{"compound": "Sc3O2N", "space_group": "Immm", "method": "r²SCAN", "magnetic moment [μB per formula unit]": 0.00}
{"compound": "Cu2ZnSnS4", "space_group": "I-4", "method": "GGA-PBE", "total spin moment [μB/formula unit]": 0.00}